Germanium-site aluminum in GeK4Se4 in No. 218 (6c site (0.25, 0.5, 0), most favorable growth conditions for this defect) was studied in r2SCAN+rVV10 with HSE06 band edges, where its formation energy (E_F = E_g/2) equals 0.07 eV.

Interstitial Li in B-Nb2O5 in C2/c was studied in r2SCAN with HSE06 band edges (remark: further charges may be stable), where its no. of unpaired e⁻ (charge +1) equals 0.00 and its no. of unpaired e⁻ (charge 0) equals 1.